Compound & Space group & Case & Functional & Remark & Energy relative to the unstrained cell [meV/atom] & Mean in-plane stress, positive in tension [GPa] \\
\hline
Sc$_{6}$FeAg$_{2}$ & Amm2, no. 38 & (010) plane strained biaxially by -0.8% & MACE-MPA-0 (machine-learned potential) & doubtful & 0.424 & -0.407 \\
LaMnNP & P4/nmm, no. 129 & (001)-plane biaxial strain: +3%, cell clamped out of plane & MACE-MPA-0 (machine-learned potential) & - & 28.99 & 9.836 \\